DFT results

Task: estimate the r²SCAN result for AgCIrSr2 [P4/mmm].
Answer: energy above the ground-state hull 13 meV atom⁻¹, cohesive energy per atom 4.52 eV per atom, total density of states (TDOS) at E_F 0.34 per eV per atom, γ_band 4.05 mJ/(mol K²), mass per unit volume 6.92 g/cc and DFT+SOC formation energy -0.275 eV per atom

Q: What does r²SCAN give for LaCeCuS4 [P21/m]?
A: The energy above the ground-state hull is 32 meV atom⁻¹, the cohesive energy per atom is 5.22 eV per atom, the total density of states (TDOS) at E_F is 0.34 per eV per atom, the γ_band is 5.60 mJ/(mol K²) and the mass per unit volume is 5.15 g/cc.

Task: estimate the r²SCAN result for SrCu10In [Pmmm].
Answer: energy above the ground-state hull 95 meV atom⁻¹, cohesive energy per atom 3.60 eV per atom, total density of states (TDOS) at E_F 0.34 per eV per atom, γ_band 9.5 mJ/(mol K²) and mass per unit volume 7.88 g/cc

Q: What does a learned potential, harmonic, on a structure that the potential relaxed and DFT didn't give for Be2C [Fm-3m]?
A: The ω_upper/ω_lower of the lowest phonon gap (MLIP, 1 if none) is 1, the ZPE (MLIP) is 117.3 meV atom⁻¹ and the vibrational entropy at 298 K from a machine-learning potential is 18.6 J/(mol K).
In experiments on Be2C (Fm-3m), the standard entropy is 16.33 J/(mol K) (298 K).

Q: What does r²SCAN give for CaF5Ga [C2/c]?
A: The heat capacity at constant volume (50 K) is 28.0 J/(mol K), the heat capacity at constant volume (100 K) is 72.1 J/(mol K), the heat capacity at constant volume (200 K) is 123.9 J/(mol K), the heat capacity at constant volume (298 K) is 146.3 J/(mol K), the heat capacity at constant volume (600 K) is 166.6 J/(mol K) and the heat capacity at constant volume (1000 K) is 171.5 J/(mol K).

Q: What does PBEsol give for pyrite-type PtP2 [Pa-3]?
A: The lowest ω_opt(Γ) (< 0 if imaginary) is 126.4 cm⁻¹, the average linear CTE at 300 K is 4.941 ppm/°C, the Grüneisen parameter at 300 K is 1.310, the isobaric heat capacity at 300 K is 62.31 J/(mol K) and the S(298.15 K) is 63.18 J/(mol K).

Task: estimate the r2SCAN+rVV10 result for ordered Ba0.5Ca0.5As [P-6m2].
Answer: vibrational contribution to the entropy at 50 K 10.6 J/(mol K), vibrational contribution to the entropy at 100 K 30.6 J/(mol K), vibrational contribution to the entropy at 200 K 59.6 J/(mol K), vibrational contribution to the entropy at 298 K 78.4 J/(mol K), vibrational contribution to the entropy at 600 K 112.6 J/(mol K) and vibrational contribution to the entropy at 1000 K 137.8 J/(mol K)

Task: estimate the r2SCAN+rVV10 result for Bi2InTe4 [R-3m].
Answer: energy above the ground-state hull 35 meV atom⁻¹, cohesive energy per atom 2.82 eV per atom, total density of states (TDOS) at E_F 0.51 per eV per atom, γ_band 8.47 mJ/(mol K²), mass per unit volume 7.43 g/cc and DFT+SOC formation energy -0.233 eV per atom

Q: What does r²SCAN give for Mg3Zr [Pm-3m]?
A: The energy above the ground-state hull is 37 meV atom⁻¹, the cohesive energy per atom is 2.68 eV per atom, the total density of states (TDOS) at E_F is 0.71 per eV per atom, the γ_band is 6.68 mJ/(mol K²) and the mass per unit volume is 3.08 g/cc.

Task: estimate the r²SCAN result for AlGe7Sc4 [I-4m2].
Answer: energy above the ground-state hull 45 meV atom⁻¹, cohesive energy per atom 4.47 eV per atom, total density of states (TDOS) at E_F 0.41 per eV per atom, γ_band 11.6 mJ/(mol K²) and mass per unit volume 5.40 g/cc

Task: estimate the PBEsol+DMFT result for the (110) Mg4NiRh surface [P4/mmm] (4.4 Å slab).
Answer: Sommerfeld coefficient γ 9.570 mJ/(mol K²)

Q: What does r²SCAN give for CsCl-type MgRh [Pm-3m]?
A: The vibrational contribution to the entropy at 50 K is 5.0 J/(mol K), the vibrational contribution to the entropy at 100 K is 17.8 J/(mol K), the vibrational contribution to the entropy at 200 K is 41.6 J/(mol K), the vibrational contribution to the entropy at 298 K is 58.8 J/(mol K), the vibrational contribution to the entropy at 600 K is 92.0 J/(mol K) and the vibrational contribution to the entropy at 1000 K is 117.2 J/(mol K).

Task: estimate the r²SCAN result for CaPdAl [Pbcm].
Answer: energy above the ground-state hull 0.0 meV atom⁻¹, cohesive energy per atom 4.01 eV per atom, total density of states (TDOS) at E_F 0.37 per eV per atom, γ_band 2.64 mJ/(mol K²) and mass per unit volume 4.61 g/cc

Q: What does r2SCAN+rVV10 give for AtBr2Zr [Ama2]?
A: The energy above the ground-state hull is 9 meV atom⁻¹, the total density of states (TDOS) at E_F is 0.11 per eV per atom, the γ_band is 1.00 mJ/(mol K²), the mass per unit volume is 5.56 g/cc and the DFT+SOC formation energy is -1.281 eV per atom.

Q: What does PBEsol+DMFT give for Fe3Ta2Zr [P4/mmm] (+1.2% equibiaxial strain in (001))?
A: The Sommerfeld coefficient γ is 38.226 mJ/(mol K²).

Q: What does r²SCAN give for AgAu6Ba12 [Im-3]?
A: The energy above the ground-state hull is 50 meV atom⁻¹, the cohesive energy per atom is 3.02 eV per atom, the total density of states (TDOS) at E_F is 0.94 per eV per atom, the γ_band is 42.0 mJ/(mol K²), the mass per unit volume is 6.04 g/cc and the DFT+SOC formation energy is -0.506 eV per atom.

Q: What does r2SCAN+rVV10 give for BiY3 [P42/n]?
A: The energy above the ground-state hull is 24 meV atom⁻¹, the cohesive energy per atom is 4.46 eV per atom, the total density of states (TDOS) at E_F is 0.75 per eV per atom, the γ_band is 7.08 mJ/(mol K²), the mass per unit volume is 6.40 g/cc and the DFT+SOC formation energy is -0.550 eV per atom.

Q: What does r²SCAN give for Ca6GeO8 [Fm-3m]?
A: The heat capacity at constant volume (50 K) is 26 J/(mol K), the heat capacity at constant volume (100 K) is 108 J/(mol K), the heat capacity at constant volume (200 K) is 243 J/(mol K), the heat capacity at constant volume (298 K) is 303 J/(mol K), the heat capacity at constant volume (600 K) is 354 J/(mol K) and the heat capacity at constant volume (1000 K) is 366 J/(mol K).

Task: estimate the r²SCAN result for InMnPd6 [P4/mmm].
Answer: energy above the ground-state hull 20 meV atom⁻¹, cohesive energy per atom 4.19 eV per atom, total density of states (TDOS) at E_F 0.79 per eV per atom, γ_band 14.80 mJ/(mol K²) and mass per unit volume 10.9 g/cc

Q: What does PBEsol+DMFT give for AgNiS2 [P63/mmc]?
A: The Sommerfeld coefficient γ is 8.428 mJ/(mol K²).

Q: What does r2SCAN+U give for Bi2FeO8Pd3 [P-1]?
A: The energy above the ground-state hull is 0.0 meV atom⁻¹, the total density of states (TDOS) at E_F is 0.22 per eV per atom, the γ_band is 7.1 mJ/(mol K²), the mass per unit volume is 8.64 g/cc and the DFT+SOC formation energy is -1.057 eV per atom.

Task: estimate the r²SCAN result for CaMn2O5S2Sr3 [I-4m2].
Answer: vibrational contribution to the entropy at 50 K 23 J/(mol K), vibrational contribution to the entropy at 100 K 90 J/(mol K), vibrational contribution to the entropy at 200 K 222 J/(mol K), vibrational contribution to the entropy at 298 K 325 J/(mol K), vibrational contribution to the entropy at 600 K 532 J/(mol K) and vibrational contribution to the entropy at 1000 K 693 J/(mol K)

Q: What does r²SCAN give for CaNi2P2Sc [P-3m1]?
A: The energy above the ground-state hull is 7 meV atom⁻¹, the cohesive energy per atom is 4.85 eV per atom, the total density of states (TDOS) at E_F is 0.27 per eV per atom, the γ_band is 3.90 mJ/(mol K²) and the mass per unit volume is 4.52 g/cc.

Task: estimate the r2SCAN+U, quasi-harmonic to first order, at constant pressure, with the electrons' part, if any result for La2MnTiO6 [P21/c].
Answer: heat capacity at constant pressure at 300 K (r2SCAN+U) 208 J/(mol K)

Task: estimate the r2SCAN+rVV10 result for amorphous Ge6Se94 (remark: a learned potential made the glass).
Answer: vibrational entropy S_vib at 300 K 5.33 k_B per atom and zero-point energy per atom 24.8 meV atom⁻¹

Q: What does PBEsol+DMFT give for Al2CoCu8Pt3 [Pm]?
A: The Sommerfeld coefficient γ is 38.82 mJ/(mol K²).

Q: What does r2SCAN+rVV10 give for Ba3LaS4 [P2/c]?
A: The heat capacity at constant volume (50 K) is 72.0 J/(mol K), the heat capacity at constant volume (100 K) is 139.2 J/(mol K), the heat capacity at constant volume (200 K) is 180.0 J/(mol K), the heat capacity at constant volume (298 K) is 190.4 J/(mol K), the heat capacity at constant volume (600 K) is 197.6 J/(mol K) and the heat capacity at constant volume (1000 K) is 198.4 J/(mol K).

Q: What does r²SCAN give for F6HfSr [P21/c]?
A: The heat capacity at constant volume (50 K) is 48.0 J/(mol K), the heat capacity at constant volume (100 K) is 95.2 J/(mol K), the heat capacity at constant volume (200 K) is 148.0 J/(mol K), the heat capacity at constant volume (298 K) is 170.4 J/(mol K), the heat capacity at constant volume (600 K) is 191.2 J/(mol K) and the heat capacity at constant volume (1000 K) is 196.8 J/(mol K).

Q: What does r²SCAN give for Au3GaSi [Cmcm]?
A: The energy above the ground-state hull is 123 meV atom⁻¹, the cohesive energy per atom is 3.53 eV per atom, the total density of states (TDOS) at E_F is 0.38 per eV per atom, the γ_band is 4.50 mJ/(mol K²), the mass per unit volume is 9.29 g/cc and the DFT+SOC formation energy is 0.014 eV per atom.

Q: What does r2SCAN+rVV10 give for MnSe4Sn [C2/m]?
A: The energy above the ground-state hull is 41 meV atom⁻¹, the cohesive energy per atom is 3.48 eV per atom, the total density of states (TDOS) at E_F is 0.12 per eV per atom, the γ_band is 1.68 mJ/(mol K²), the mass per unit volume is 5.69 g/cc and the DFT+SOC formation energy is -0.521 eV per atom.

Q: What does r²SCAN give for As2SSc3 [Immm]?
A: The vibrational contribution to the entropy at 50 K is 9.0 J/(mol K), the vibrational contribution to the entropy at 100 K is 44.4 J/(mol K), the vibrational contribution to the entropy at 200 K is 117.6 J/(mol K), the vibrational contribution to the entropy at 298 K is 170.4 J/(mol K), the vibrational contribution to the entropy at 600 K is 270.6 J/(mol K) and the vibrational contribution to the entropy at 1000 K is 345.6 J/(mol K).

Task: estimate the r²SCAN result for D019 Co3W.
Answer: energy above the ground-state hull 88 meV atom⁻¹, cohesive energy per atom 5.45 eV per atom, total density of states (TDOS) at E_F 0.67 per eV per atom, γ_band 6.36 mJ/(mol K²), mass per unit volume 13.02 g/cc and DFT+SOC formation energy 0.094 eV per atom